Computed values

PBE+D3(BJ) gives a sheet of CdCl2 (R-3m) (2 layers) a cleavage energy E$_{cl}$ of 0.20 J/m2.

DFT-PBEsol gives MgO (Fm-3m) (+2.25% shear strain between [001] and [110]) a mean NN distance of 2.108 Å, a minimum first-shell coordination distance d$_{min}$ of O of 2.108 Å and a longest center-to-vertex distance in the O coordination polyhedron of 2.108 Å.